DFT results

- Li2TlNbS4 (space group I-42m, no. 121): r2SCAN meta-GGA atomic volume 23.9 A^3/atom